Calculations on ZrNbGaC [P63mc] with r2SCAN+SOC yield a volume of the unit cell of 124.6 Å³ and a number of atoms in the cell of 8.
Calculations on Mo₇W [No. 65] with r2SCAN+D3(BJ)-ATM yield a unit cell volume of 249.0 Å³ and a number of atoms in the cell of 16.
Calculations on K7WMo7O24 [R3m] with r2SCAN meta-GGA yield a conventional cell volume (hexagonal axes) of 1426 Å³, a number of atoms in the cell of 117 and a volume per atom of 12.19 Å³.
With r2SCAN meta-GGA, we obtain for AlInN₂ [No. 156] a volume of the unit cell of 155.3 Å³, a number of formula units Z of 3 and a volume per atom of 12.94 Å³.
Calculations on NbScSr₂O₆ [No. 123] with r2SCAN meta-GGA yield a unit cell volume of 133.7 Å³ and a number of formula units Z of 1.
With r2SCAN meta-GGA, we obtain for RhNa₂F₈ [No. 12] a unit-cell volume of 302.1 Å³ and a number of atoms in the cell of 22.
Calculations on U2PN2 [I4/mmm] with r2SCAN meta-GGA yield a unit-cell volume of 166.1 Å³ and a number of atoms in the cell of 10.
With DFT (PBE), we obtain for TiRbSe₂ [No. 166] a cell volume (hexagonal axes) of 308.8 Å³ and a number of formula units Z of 3.